C4GaTi3 [Pm-3m] by r2SCAN meta-GGA → cell volume 82.08 Å³, number of formula units Z 1, volume per atom 10.26 Å³
F2OTi [P3_121] by r2SCAN+rVV10 → cell volume 164.0 Å³, number of formula units Z 3
CN3Nb4 [Fmm2] by r2SCAN meta-GGA → cell volume V 352.0 Å³, number of atoms in the cell 32, volume per atom 11.00 Å³
ordered CaGe0.5Si0.5 [Amm2] by optB88-vdW → unit cell volume (8 atoms) 192.8 Å³, volume per atom 24.10 Å³